Simulation summary

DFT-LDA gives ScVB4 [P6/mmm] a unit cell volume (Z = 1) of 50.45 Å³ and a volume per atom of 8.408 Å³.
DFT (r2SCAN) predicts that Cu2Be7SnTe10 [P-42_1m, no. 113] has a volume of the unit cell of 977.2 Å³ and a number of formula units Z of 2.
OFR2 predicts that MgNb2C [R-3m, no. 166] has a conventional cell volume (hexagonal axes, 12 atoms) of 189.3 Å³.
MACE-MPA-0 (machine-learned potential) predicts that beta-Sn3N4 [P63/m] has a unit cell volume (Z = 2) of 239.0 Å³ and a volume per atom of 17.07 Å³.
r2SCAN+rVV10 predicts that In7AlP8 [F-43m] has a volume of the conventional unit cell of 1587 Å³ and a number of formula units Z of 4.
SevenNet-0 (machine-learned potential) gives InSn2TaO6 [Fm-3m, no. 225] a conventional cell volume (40 atoms) of 561.6 Å³.
optB86b-vdW gives ZrSe2S [P2_1/m, no. 11] a volume of the conventional unit cell (8 atoms) of 180.0 Å³.
HSE12s predicts that KBiHf2O6 [R3] has a cell volume (hexagonal axes, Z = 3) of 414.5 Å³.